Simulation summary

According to r2SCAN, Ba2V2Te2O11 (space group P21/m) has an E_above_hull of 2 meV/atom, an E_coh per atom of 5.24 eV/atom, a ρ_calc of 4.83 g cm⁻³ and a formation energy per atom including spin-orbit coupling of -2.337 eV/atom.
At the HSE06 level, the Sr 3d5/2 core level of SrAl12O19 (space group P63/mmc) shows an electron binding energy with the valence band edge Ev taken as zero of 129.47 eV.
According to SOGGA11, Nb2GaC (space group R3m) has a N(E) within ~0.2 eV of EF of 0.406 states/eV per atom and an average Fermi velocity of 4.600 10⁵ m/s.
According to PBEsol, the (100) Sc2MoSi2 surface (space group P4/mbm) (film 13.3 angstroms in thickness) has a N(E) within ~0.2 eV of EF of 0.785 states/eV per atom.
According to r2SCAN+rVV10, CdIn2SiAs4 (space group I-42m) has a C11 of 94.8 GPa, a C12 of 49.4 GPa, a C13 of 52.4 GPa, a C33 of 86.4 GPa, a C44 of 42.6 GPa and a C66 of 40.0 GPa.
At the r2SCAN+U shifted to the HSE06 gap level, Ba3CeNi2O8 (space group P-3m1) shows a static refractive index n(0) of 2.09, an optical permittivity ε_opt of 4.35, an index of refraction n for 589 nm light of 2.19, a Δn(λ → ∞) of 0.209, a birefringence at 589 nm of 0.252 and an Abbe number of 13.
According to r2SCAN, ZrV2O7 (space group Pa-3) has a heat of formation of -2.89 eV/atom.
According to r2SCAN+rVV10, monolayer InSe on TiS2 has a rigid work of separation of 0.235 J/m2, an interlayer spacing at the contact of 3.35 Å, a WF of the contact of 5.99 eV and a sheet-induced vacuum level shift of -0.208 eV.